Computed values

Cr3 Mg2 S8 Ti1 (#166), calculated at 300 K by DFT (r2SCAN) → κL along a 13 W/m·K, lattice thermal conductivity along the b axis 13 W/m·K, κL along c 13 W/m·K
CuCd2GaS4 (Cm), at 300 K by DFT (r2SCAN) → κL along a 2.3 W/m·K, lattice thermal conductivity along the b axis 3.0 W/m·K, κL along c 1.9 W/m·K
Al1 O6 W1 Y1 (#163), calculated at 300 K by DFT (r2SCAN) → κL 6.7 W/m·K, lattice thermal conductivity without isotope scattering 6.7 W/m·K, polycrystalline lattice thermal conductivity (100 nm grain size) 4.5 W/m·K, thermal diffusivity α (lattice only) 2.6 mm²/s, isochoric heat capacity Cv 2.55 MJ/(m³ K), heat-capacity-weighted relative anharmonic linewidth (% of phonon frequency) 2.0
Mn1 O4 Ru1 (#109), calculated at 300 K by r²SCAN+U → κL along a 26 W/m·K, lattice thermal conductivity along the b axis 26 W/m·K, κL along c 36 W/m·K
Al6 C3 N2 (#166), calculated at 300 K by DFT (r2SCAN) → κL 39 W/m·K, lattice thermal conductivity without isotope scattering 39 W/m·K, polycrystalline lattice thermal conductivity (100 nm grain size) 22 W/m·K, thermal diffusivity α (lattice only) 16 mm²/s, isochoric heat capacity Cv 2.40 MJ/(m³ K), heat-capacity-weighted relative anharmonic linewidth (% of phonon frequency) 0.74
Ca3RhO6 (R-3), at 300 K by DFT (r2SCAN) → κL along a 7.3 W/m·K, lattice thermal conductivity along the b axis 7.3 W/m·K, κL along c 6.5 W/m·K
Ca2 Mg1 O6 Pt1 (#14), calculated at 600 K by DFT (r2SCAN) → κL 2.7 W/m·K, lattice thermal conductivity without isotope scattering 2.7 W/m·K, polycrystalline lattice thermal conductivity (100 nm grain size) 2.3 W/m·K, thermal diffusivity α (lattice only) 0.81 mm²/s, isochoric heat capacity Cv 3.36 MJ/(m³ K), heat-capacity-weighted relative anharmonic linewidth (% of phonon frequency) 4.5
Cr2 Mn1 Na2 Se6 (#12), calculated at 300 K by DFT (r2SCAN) → κL along a 4.9 W/m·K, lattice thermal conductivity along the b axis 4.0 W/m·K, κL along c 1.3 W/m·K
Cr1 O6 Sm1 Te1 (#163), calculated at 300 K by r²SCAN+U → κL 9.1 W/m·K, lattice thermal conductivity without isotope scattering 9.3 W/m·K, polycrystalline lattice thermal conductivity (100 nm grain size) 6.2 W/m·K, thermal diffusivity α (lattice only) 3.8 mm²/s, isochoric heat capacity Cv 2.39 MJ/(m³ K), heat-capacity-weighted relative anharmonic linewidth (% of phonon frequency) 0.87
Mn1 O4 P1 (#15), calculated at 600 K by r²SCAN+U → κL along a 5.1 W/m·K, lattice thermal conductivity along the b axis 5.0 W/m·K, κL along c 3.4 W/m·K
B6 Cl1 K3 O10 (#160), calculated at 600 K by DFT (r2SCAN) → κL 1.3 W/m·K, lattice thermal conductivity without isotope scattering 1.4 W/m·K, polycrystalline lattice thermal conductivity (100 nm grain size) 1.3 W/m·K, thermal diffusivity α (lattice only) 0.51 mm²/s, isochoric heat capacity Cv 2.60 MJ/(m³ K)
BeZnSn2As4 (I-4), at 300 K by DFT (r2SCAN) → κL 18 W/m·K, lattice thermal conductivity without isotope scattering 19 W/m·K, polycrystalline lattice thermal conductivity (100 nm grain size) 6.9 W/m·K, thermal diffusivity α (lattice only) 12 mm²/s, isochoric heat capacity Cv 1.59 MJ/(m³ K), heat-capacity-weighted relative anharmonic linewidth (% of phonon frequency) 0.44
Ca3 Cu1 Ir1 O6 (#15), calculated at 300 K by DFT (r2SCAN) → κL 3.1 W/m·K, lattice thermal conductivity without isotope scattering 3.1 W/m·K, polycrystalline lattice thermal conductivity (100 nm grain size) 2.5 W/m·K, thermal diffusivity α (lattice only) 1.1 mm²/s, isochoric heat capacity Cv 2.75 MJ/(m³ K), heat-capacity-weighted relative anharmonic linewidth (% of phonon frequency) 2.9
CuAu-I ordered In0.5Ga0.5As (#115), calculated at 300 K by r²SCAN+rVV10 → κL along a 22 W/m·K, lattice thermal conductivity along the b axis 22 W/m·K, κL along c 19 W/m·K; vs measured: In0.5Ga0.5As (alloy, F-43m): thermal conductivity 0.05 W/(cm K) (polycrystal, lattice part, minimum of the alloy series)
Ba2Gd2Si4O13 (C2/c), at 300 K by DFT (r2SCAN) → κL 2.5 W/m·K, lattice thermal conductivity without isotope scattering 2.6 W/m·K, polycrystalline lattice thermal conductivity (100 nm grain size) 1.9 W/m·K, thermal diffusivity α (lattice only) 1.2 mm²/s, isochoric heat capacity Cv 2.12 MJ/(m³ K), heat-capacity-weighted relative anharmonic linewidth (% of phonon frequency) 1.6
As2 Hg2 K1 Rb1 (#164), calculated at 300 K by r²SCAN+rVV10 (remark: metallic, and in good metals electrons carry most of the heat; the lattice part leaves out scattering by electrons, so may be too high) → κL along a 1.7 W/m·K, lattice thermal conductivity along the b axis 1.7 W/m·K, κL along c 0.59 W/m·K
Cr2 O6 U1 (#162), calculated at 300 K by r²SCAN+U → κL along a 25 W/m·K, lattice thermal conductivity along the b axis 25 W/m·K, κL along c 27 W/m·K
Ag2P2O7 (C2/c), at 300 K by DFT (r2SCAN) → κL along a 3.2 W/m·K, lattice thermal conductivity along the b axis 2.0 W/m·K, κL along c 2.7 W/m·K
Ag2 Mn1 Se4 Sn1 (#31), calculated at 300 K by r²SCAN+rVV10 → κL 0.50 W/m·K, lattice thermal conductivity without isotope scattering 0.50 W/m·K, polycrystalline lattice thermal conductivity (100 nm grain size) 0.44 W/m·K, thermal diffusivity α (lattice only) 0.34 mm²/s, isochoric heat capacity Cv 1.50 MJ/(m³ K), heat-capacity-weighted relative anharmonic linewidth (% of phonon frequency) 7.2
In2 Mn1 S1 Se3 (#1), calculated at 300 K by r²SCAN+rVV10 → κL 4.3 W/m·K, lattice thermal conductivity without isotope scattering 4.4 W/m·K, polycrystalline lattice thermal conductivity (100 nm grain size) 2.4 W/m·K, thermal diffusivity α (lattice only) 3.0 mm²/s, isochoric heat capacity Cv 1.46 MJ/(m³ K), heat-capacity-weighted relative anharmonic linewidth (% of phonon frequency) 1.4
In2 O4 Zn1 (#62), calculated at 300 K by DFT (r2SCAN) → κL along a 5.5 W/m·K, lattice thermal conductivity along the b axis 9.3 W/m·K, κL along c 3.5 W/m·K
O6 Sc3 Y1 (#11), calculated at 600 K by DFT (r2SCAN) → κL along a 2.9 W/m·K, lattice thermal conductivity along the b axis 4.8 W/m·K, κL along c 3.3 W/m·K
Ga1 Ir1 Mn1 O6 (#15), calculated at 300 K by r²SCAN+U → κL along a 11 W/m·K, lattice thermal conductivity along the b axis 12 W/m·K, κL along c 8.2 W/m·K
BaGa2Se4 (I422), at 600 K by r²SCAN+rVV10 → κL 1.4 W/m·K, lattice thermal conductivity without isotope scattering 1.4 W/m·K, polycrystalline lattice thermal conductivity (100 nm grain size) 1.1 W/m·K, thermal diffusivity α (lattice only) 0.94 mm²/s, isochoric heat capacity Cv 1.44 MJ/(m³ K), heat-capacity-weighted relative anharmonic linewidth (% of phonon frequency) 3.6